Calculated properties

Formula  Symmetry  Method  Result
LiLuMnO₃  No. 63  r2SCAN+U  net magnetic moment μ 0.0 μB per atom
Pt₅ZnAl₂  No. 65  SevenNet-l3i5 (machine-learned potential)  formation enthalpy -0.8 eV per atom